Simulation summary

K₄GaBr₅ [I4, tetragonal], +3% biaxial strain parallel to (001), zero out-of-plane strain / DFT-PBEsol / energy relative to the unstrained structure 7.302 meV atom⁻¹ / half-trace of the in-plane stress tensor (compression negative) 1.042 GPa
MgBi₂Te₄ [R-3m, rhombohedral], [0001], [1-100] shear strain component = +2.4% / SevenNet-l3i5+D3(BJ) (machine-learned potential) / energy relative to the unstrained structure 1.491 meV atom⁻¹ / shear stress component 0.643 GPa
Ni₂Cu₂Al₃ [I4mm, tetragonal], +2.4% biaxial strain parallel to (001), zero out-of-plane strain / PET-MAD-S 1.6 (machine-learned potential) / energy relative to the unstrained structure 11.70 meV atom⁻¹ / half-trace of the in-plane stress tensor (compression negative) 6.169 GPa
MgCdZn₂S₄ [I-42m, tetragonal], (001) biaxial strain, ε = +0.75% / PET-OMAD-S (machine-learned potential) / energy relative to the unstrained structure 0.493 meV atom⁻¹ / half-trace of the in-plane stress tensor (compression negative) 0.493 GPa
indium monoantimonide (InSb), [110] axis strained uniaxially by +1.2% / GAM / energy relative to the unstrained structure 0.693 meV atom⁻¹ / uniaxial stress (tension positive) 0.542 GPa
ScInN2 [R3m], -1% biaxial strain in the (0001) plane / DFT-r2SCAN / energy relative to the unstrained structure 2.879 meV atom⁻¹ / half-trace of the in-plane stress tensor (compression negative) -2.885 GPa
8H-zinc monosulfide [P6₃mc, hexagonal], (11-20) biaxial strain, ε = +0.8% / MACE-MPA-0 (machine-learned potential) / energy relative to the unstrained structure 1.000 meV atom⁻¹ / half-trace of the in-plane stress tensor (compression negative) 0.990 GPa
Ga₂AlP₂As [P3m1, trigonal], (0001) biaxial strain, ε = +2.4% / PET-MAD-S 1.6 (machine-learned potential) / energy relative to the unstrained structure 12.41 meV atom⁻¹ / half-trace of the in-plane stress tensor (compression negative) 3.785 GPa